DFT results

compound & space group & case & theory & frequency at 50% cumulative lattice thermal conductivity for 100 nm grains [1/cm] & frequency at 90% cumulative lattice thermal conductivity for 100 nm grains [1/cm] \\
\hline
BaAu2GeS4 & #23 & at T = 600 K & r²SCAN+rVV10 & 31 & 73 \\
GdBi2AuO6 & #10 & at T = 300 K & DFT (r2SCAN) & 57 & 256 \\
Sr5Bi2O2 & #123 & at T = 300 K & r²SCAN+rVV10 & 57 & 150 \\
BaCo3(P2O7)2 & P21/c & at 300 K & r²SCAN+U & 58 & 204 \\
Ca2(BO3)Cl & #14 & at T = 300 K & DFT (r2SCAN) & 79 & 196 \\
Sr3Ni2O6 & #167 & at T = 300 K & r²SCAN+U & 80 & 208 \\
CaMnGe & #129 & at T = 600 K & DFT (r2SCAN) & 86 & 177 \\
filled skutterudite ThRu4P12 & - & at T = 300 K & DFT (r2SCAN) & 147 & 271 \\